With r²SCAN shifted to the HSE06 gap+SOC, we obtain for Zn3I2Cl4 (space group No. 115) a calculated absorption onset relative to the band gap of 0.81 eV, a direct absorption edge (α = 10 μm⁻¹) of 5.07 eV, an optical absorption coefficient for vertical transitions at a wavelength of 589 nm of 0.00 per μm and a limiting efficiency of a 0.5-micrometre-thick solar cell based on the direct absorption spectrum of 3.0 %.

Calculations on Na3TcBr7 (space group No. 8) with r²SCAN+rVV10 shifted to the HSE06 gap yield a calculated absorption onset relative to the band gap of 0.05 eV, a direct absorption edge (α = 10 μm⁻¹) of 2.45 eV, an optical absorption coefficient for vertical transitions at a wavelength of 589 nm of 0.00 per μm and a limiting efficiency of a 0.5-micrometre-thick solar cell based on the direct absorption spectrum of 13.3 %.

Calculations on Tl4AtCl3 (space group No. 65) with r²SCAN shifted to the HSE06 gap+SOC yield a calculated absorption onset relative to the band gap of 0.24 eV, a direct absorption edge (α = 10 μm⁻¹) of 2.81 eV, an optical absorption coefficient for vertical transitions at a wavelength of 589 nm of 0.94 per μm and a limiting efficiency of a 0.5-micrometre-thick solar cell based on the direct absorption spectrum of 18.7 %.

With r²SCAN shifted to the HSE06 gap, we obtain for Ag2CrS2F (space group P-3m1) a calculated absorption onset relative to the band gap of 0.47 eV, a direct absorption edge (α = 10 μm⁻¹) of 2.20 eV, an optical absorption coefficient for vertical transitions at a wavelength of 589 nm of 5.3 per μm and a limiting efficiency of a 0.5-micrometre-thick solar cell based on the direct absorption spectrum of 18.9 %.

With r²SCAN shifted to the HSE06 gap+SOC, we obtain for CuAuAl2O4 (space group No. 187) a calculated absorption onset relative to the band gap of 0.38 eV, a direct absorption edge (α = 10 μm⁻¹) of 2.53 eV, an optical absorption coefficient for vertical transitions at a wavelength of 589 nm of 0.00 per μm and a limiting efficiency of a 0.5-micrometre-thick solar cell based on the direct absorption spectrum of 10.0 %.

Calculations on Ce4MoO10 (space group R-3m) with r²SCAN+U shifted to the HSE06 gap yield a calculated absorption onset relative to the band gap of 0.12 eV, a direct absorption edge (α = 10 μm⁻¹) of 3.20 eV, an optical absorption coefficient for vertical transitions at a wavelength of 589 nm of 2.3 per μm and a limiting efficiency of a 0.5-micrometre-thick solar cell based on the direct absorption spectrum of 26.1 %.

With r²SCAN+U shifted to the HSE06 gap, we obtain for SrMnNpO5 (space group No. 2) a calculated absorption onset relative to the band gap of 0.23 eV, a direct absorption edge (α = 10 μm⁻¹) of 2.85 eV, an optical absorption coefficient for vertical transitions at a wavelength of 589 nm of 0.00 per μm and a limiting efficiency of a 0.5-micrometre-thick solar cell based on the direct absorption spectrum of 12.8 %.

With r²SCAN shifted to the HSE06 gap, we obtain for K3NaOsO6 (space group No. 167) a calculated absorption onset relative to the band gap of 0.09 eV, a direct absorption edge (α = 10 μm⁻¹) of 3.32 eV, an optical absorption coefficient for vertical transitions at a wavelength of 589 nm of 0.00 per μm and a limiting efficiency of a 0.5-micrometre-thick solar cell based on the direct absorption spectrum of 8.1 %.

Calculations on Y2AgBiO6 (space group No. 146) with r²SCAN shifted to the HSE06 gap yield a calculated absorption onset relative to the band gap of 0.18 eV, a direct absorption edge (α = 10 μm⁻¹) of 3.16 eV, an optical absorption coefficient for vertical transitions at a wavelength of 589 nm of 0.00 per μm and a limiting efficiency of a 0.5-micrometre-thick solar cell based on the direct absorption spectrum of 14.9 %.

With r²SCAN shifted to the HSE06 gap, we obtain for LiMoS2 (space group P-1) a calculated absorption onset relative to the band gap of 0.05 eV and a direct absorption edge (α = 10 μm⁻¹) of 1.95 eV.

Calculations on Mn2FeSnO6 (space group No. 1) with r²SCAN+U shifted to the HSE06 gap yield a calculated absorption onset relative to the band gap of 0.15 eV, a direct absorption edge (α = 10 μm⁻¹) of 1.95 eV, an optical absorption coefficient for vertical transitions at a wavelength of 589 nm of 18 per μm and a limiting efficiency of a 0.5-micrometre-thick solar cell based on the direct absorption spectrum of 22.7 %.

With r²SCAN shifted to the HSE06 gap, we obtain for Cu2ZrTeS2 (space group No. 12) a calculated absorption onset relative to the band gap of 0.22 eV, a direct absorption edge (α = 10 μm⁻¹) of 1.37 eV, an optical absorption coefficient for vertical transitions at a wavelength of 589 nm of 16 per μm and a limiting efficiency of a 0.5-micrometre-thick solar cell based on the direct absorption spectrum of 19.0 %.

With r²SCAN shifted to the HSE06 gap, we obtain for SrScBS4 (space group No. 11) a calculated absorption onset relative to the band gap of 0.60 eV, a direct absorption edge (α = 10 μm⁻¹) of 3.75 eV, an optical absorption coefficient for vertical transitions at a wavelength of 589 nm of 0.00 per μm and a limiting efficiency of a 0.5-micrometre-thick solar cell based on the direct absorption spectrum of 6.6 %.

Calculations on BaLaAuS3 (space group No. 62) with r²SCAN+rVV10 shifted to the HSE06 gap yield a calculated absorption onset relative to the band gap of 0.22 eV, a direct absorption edge (α = 10 μm⁻¹) of 3.25 eV, an optical absorption coefficient for vertical transitions at a wavelength of 589 nm of 0.00 per μm and a limiting efficiency of a 0.5-micrometre-thick solar cell based on the direct absorption spectrum of 8.0 %.

Calculations on Rb2NaMoOF5 (space group No. 42) with r²SCAN+U shifted to the HSE06 gap yield a calculated absorption onset relative to the band gap of 2.04 eV, a direct absorption edge (α = 10 μm⁻¹) of 5.23 eV, an optical absorption coefficient for vertical transitions at a wavelength of 589 nm of 0.00 per μm and a limiting efficiency of a 0.5-micrometre-thick solar cell based on the direct absorption spectrum of 0.1 %.

With r²SCAN+rVV10 shifted to the HSE06 gap, we obtain for KFeSe2 (space group No. 15) a calculated absorption onset relative to the band gap of 0.23 eV, a direct absorption edge (α = 10 μm⁻¹) of 2.56 eV, an optical absorption coefficient for vertical transitions at a wavelength of 589 nm of 0.00 per μm and a limiting efficiency of a 0.5-micrometre-thick solar cell based on the direct absorption spectrum of 15.9 %.

Calculations on Sr3USc2P6 (space group No. 12) with r²SCAN shifted to the HSE06 gap yield a calculated absorption onset relative to the band gap of 0.10 eV, a direct absorption edge (α = 10 μm⁻¹) of 1.76 eV, an optical absorption coefficient for vertical transitions at a wavelength of 589 nm of 29 per μm and a limiting efficiency of a 0.5-micrometre-thick solar cell based on the direct absorption spectrum of 29.7 %.

Calculations on RbNaAu2Se2 (space group Amm2) with r²SCAN+rVV10 shifted to the HSE06 gap yield a calculated absorption onset relative to the band gap of 0.72 eV, a direct absorption edge (α = 10 μm⁻¹) of 3.25 eV, an optical absorption coefficient for vertical transitions at a wavelength of 589 nm of 0.00 per μm and a limiting efficiency of a 0.5-micrometre-thick solar cell based on the direct absorption spectrum of 3.7 %.

With r²SCAN+rVV10 shifted to the HSE06 gap, we obtain for BaMgSnTe3 (space group No. 11) a calculated absorption onset relative to the band gap of 0.27 eV, a direct absorption edge (α = 10 μm⁻¹) of 2.53 eV, an optical absorption coefficient for vertical transitions at a wavelength of 589 nm of 0.00 per μm and a limiting efficiency of a 0.5-micrometre-thick solar cell based on the direct absorption spectrum of 15.2 %.

With r²SCAN shifted to the HSE06 gap, we obtain for Cd3BeO4 (space group No. 31) a calculated absorption onset relative to the band gap of 0.04 eV, a direct absorption edge (α = 10 μm⁻¹) of 2.67 eV, an optical absorption coefficient for vertical transitions at a wavelength of 589 nm of 5.1 per μm and a limiting efficiency of a 0.5-micrometre-thick solar cell based on the direct absorption spectrum of 24.6 %.

With r²SCAN+rVV10 shifted to the HSE06 gap, we obtain for Cs2CePmS4 (space group No. 10) (remark: 4f levels left out) a calculated absorption onset relative to the band gap of 0.31 eV, a direct absorption edge (α = 10 μm⁻¹) of 5.18 eV, an optical absorption coefficient for vertical transitions at a wavelength of 589 nm of 0.00 per μm and a limiting efficiency of a 0.5-micrometre-thick solar cell based on the direct absorption spectrum of 4.4 %.

With r²SCAN+rVV10 shifted to the HSE06 gap, we obtain for Tl2H2S (space group No. 12) a calculated absorption onset relative to the band gap of 0.36 eV, a direct absorption edge (α = 10 μm⁻¹) of 3.04 eV, an optical absorption coefficient for vertical transitions at a wavelength of 589 nm of 5.2 per μm and a limiting efficiency of a 0.5-micrometre-thick solar cell based on the direct absorption spectrum of 18.3 %.

Calculations on IrAsS4 (space group No. 12) with r²SCAN+rVV10 shifted to the HSE06 gap yield a calculated absorption onset relative to the band gap of 0.68 eV, a direct absorption edge (α = 10 μm⁻¹) of 1.95 eV, an optical absorption coefficient for vertical transitions at a wavelength of 589 nm of 15 per μm and a limiting efficiency of a 0.5-micrometre-thick solar cell based on the direct absorption spectrum of 14.3 %.

With r²SCAN+U+rVV10 shifted to the HSE06 gap, we obtain for Fe2RhBr8 (space group No. 8) a calculated absorption onset relative to the band gap of 0.10 eV, a direct absorption edge (α = 10 μm⁻¹) of 2.21 eV, an optical absorption coefficient for vertical transitions at a wavelength of 589 nm of 7.5 per μm and a limiting efficiency of a 0.5-micrometre-thick solar cell based on the direct absorption spectrum of 28.0 %.